With r2SCAN with HSE06 band edges, we obtain for Cl on O's site in Li4UO5 (space group I4/m) (site 8h at 0.09 0.71 0) a (1+/0) level relative to the valence band maximum of 2.60 eV and a (1+/0) level's depth below the conduction band minimum of 1.44 eV. With r2SCAN with HSE06 band edges, we obtain for a Te_Sb center in Nb₂Ir₂GaSb (space group I-42d, No. 122) (remark: further charges may be stable) a (1+/0) level relative to the valence band maximum of 0.97 eV and a (1+/0) level's depth below the conduction band minimum of 0.01 eV. Calculations on a K_Ba center in BaGa₂Si₂O₈ (space group C2/c, No. 15) with DD-RSH-CAM (remark: further charges may be stable) yield a (0/1−) level relative to the valence band maximum of 2.40 eV and a (0/1−) level's depth below the conduction band minimum of 6.20 eV. Calculations on a Se_Br center in trigonal Cs₃Bi₂Br₉ (atomic position 3e: 0.5, 0, 0) with r2SCAN+rVV10 with HSE06 band edges yield a (1+/0) level relative to the valence band maximum of 0.75 eV, a (1+/0) level's depth below the conduction band minimum of 2.39 eV, a (0/1−) level relative to the valence band maximum of 0.95 eV and a (0/1−) level's depth below the conduction band minimum of 2.18 eV. Calculations on interstitial H in HfW2O8 (space group P213) with HSE06 hybrid DFT yield a (1+/0) level relative to the valence band maximum of 4.02 eV, a (1+/0) level's depth below the conduction band minimum of 1.42 eV, a (0/1−) level relative to the valence band maximum of 4.67 eV and a (0/1−) level's depth below the conduction band minimum of 0.77 eV. Calculations on a V_S center in Ta₂Ni₃S₈ (space group Pbam, No. 55) (4h site at (0.08, 0.36, 0.5)) with r2SCAN with HSE06 band edges (remark: further charges may be stable) yield a (1+/0) level relative to the valence band maximum of 0.64 eV and a (1+/0) level's depth below the conduction band minimum of 0.45 eV. Calculations on F on Bi's site in BaMgBiF (space group P4/nmm) with DD-RSH-CAM (remark: further charges may be stable) yield a (2+/1+) level relative to the valence band maximum of 0.64 eV, a (2+/1+) level's depth below the conduction band minimum of 1.07 eV, a (1+/0) level relative to the valence band maximum of 0.89 eV and a (1+/0) level's depth below the conduction band minimum of 0.82 eV. With HSE06 hybrid DFT, we obtain for W on Ta's site in TaI2Cl3 (space group P-1) a (1+/0) level relative to the valence band maximum of 0.53 eV, a (1+/0) level's depth below the conduction band minimum of 1.92 eV, a (0/1−) level relative to the valence band maximum of 1.96 eV and a (0/1−) level's depth below the conduction band minimum of 0.49 eV. With r2SCAN with HSE06 band edges, we obtain for a F_O center in Li₃NbO₄ (space group P2/c, No. 13) (Wyckoff position 4g (0.26, 0.14, 0.02)) a (1+/0) level relative to the valence band maximum of 4.07 eV. With PBE0, we obtain for La on Zr's site next to Y on Zr's site in ZrSiO4 (space group I41/amd) a (0/1−) level relative to the valence band maximum of 0.84 eV and a (1−/2−) level relative to the valence band maximum of 1.18 eV. With r2SCAN+rVV10 with HSE06 band edges, we obtain for a Fe_In center in In₂Se₃ (space group Cc, No. 9) (4a position with (x, y, z) = (0.03, 0.26, 0.5)) a (0/1−) level relative to the valence band maximum of 1.08 eV and a (0/1−) level's depth below the conduction band minimum of 0.40 eV. Calculations on a V_O center in Sc₂WO₆ (space group P4₂/mnm, No. 136) (crystallographic site 4f, (x, y, z) = (0.29, 0.29, 0)) with r2SCAN with HSE06 band edges (remark: further charges may be stable) yield a (2+/1+) level relative to the valence band maximum of 3.03 eV and a (2+/1+) level's depth below the conduction band minimum of 0.90 eV. Calculations on P vacancy in Hg2Ge2AsP3 (space group C2) (site 4c at 0.25 0.24 0.28) with r2SCAN with HSE06 band edges (remark: further charges may be stable) yield a (0/1−) level relative to the valence band maximum of 0.14 eV and a (0/1−) level's depth below the conduction band minimum of 0.35 eV. With r2SCAN+rVV10 with HSE06 band edges, we obtain for a Mg_Y center in YScSe₃ (space group C2/m, No. 12) (remark: further charges may be stable) a (0/1−) level relative to the valence band maximum of 0.02 eV and a (0/1−) level's depth below the conduction band minimum of 1.42 eV. With HSE06 hybrid DFT, we obtain for Si vacancy in Tb3CuSiSe7 (space group P63) (remark: further charges may be stable; 4f levels left out) a (2+/1+) level relative to the valence band maximum of 0.74 eV, a (2+/1+) level's depth below the conduction band minimum of 1.61 eV, a (1+/0) level relative to the valence band maximum of 0.84 eV, a (1+/0) level's depth below the conduction band minimum of 1.51 eV, a (0/2−) level relative to the valence band maximum of 1.07 eV and a (0/2−) level's depth below the conduction band minimum of 1.28 eV. With PBE0, we obtain for the Si_In–Mg_In complex in bixbyite In₂O₃ (remark: the host may rearrange around Mg_In–Si_In(+2)) a (2+/1+) level relative to the valence band maximum of 0.89 eV.